DFT results

When ZrPd3Au2 (Cmmm) (-1% biaxial strain in the (001) plane) is calculated with r2SCAN, the softest optical mode frequency at q = 0 (negative if unstable) is 81.16 cm-1.
When a F vacancy in hexagonal yttrium sulfide fluoride (No. 194) (Wyckoff position 2d (1/3, 2/3, 0.75), most favorable growth conditions for the defect) is calculated with r2SCAN with HSE06 band edges (remark: The perfect crystal gains by a distortion that a defect or a carrier set off in another calculation, so it is probably unstable at 0 K, and these numbers are for the undistorted form), the formation energy (charge +1, Fermi level at VBM) is -3.53 eV and the formation energy (charge 0, Fermi level at VBM) is 0.00 eV.
We ran r2SCAN on tetragonal AgNi12Sb3 (No. 123) and found that its calculated energy band gap is 0.00 eV.
When triclinic FeMnLa2O6 (No. 2) is calculated with HSE06, the calculated energy band gap is 1.10 eV.
We ran r2SCAN+rVV10 on a Co2B (110) (I4/mcm)/Dy (0001) (P6_3/mmc) junction and found that its ideal work of separation is 4.38 J m-2, its shortest nearest-neighbor distance across the interface is 2.48 Å and its ΔΦ (Co2B relative to Dy) is 1.18 eV.
We ran r2SCAN on α-lithium gallium oxide and found that its constant-volume specific heat capacity at 298 K is 0.697 J g⁻¹ K⁻¹.
When trigonal GaCu4Pt (No. 164) is calculated with r2SCAN, the N(EF) with SOC is 0.33 per eV per atom.
We ran HSE06 on triclinic C12H20CuN12Na2O18 (No. 2) and found that its calculated energy band gap is 4.53 eV.
We ran r2SCAN+rVV10 on monoclinic Al3AsTe3 (No. 8) (absolute temperature 300 K) and found that its lattice component of thermal conductivity (κl) is 7.8 W m-1 K-1, its lattice thermal conductivity without isotope scattering is 8.2 W m-1 K-1, its lattice contribution to the thermal conductivity with 100 nm grains is 4.8 W m-1 K-1, its thermal diffusivity of the lattice is 5.9 mm²/s, its heat capacity at constant volume (Cv) is 1.32 MJ/(m³ K) and its heat-capacity-weighted anharmonic phonon linewidth as a percentage of frequency is 0.59.
When tetragonal Ga2CuPd4Y (No. 123) is calculated with MS0, the D(E) averaged from about 0.2 eV below to about 0.2 eV above EF is 0.509 states/eV per atom.
When rhombohedral InScSe2 (No. 166) is calculated with r2SCAN+rVV10, the compression modulus is 48 GPa.
When crystalline TaTl on amorphous HfO2 with 2 O/nm² between them is calculated with r2SCAN with HSE06 band edges (remark: a learned potential made the glass; doubtful), the Schottky barrier Φp is 3.979 eV.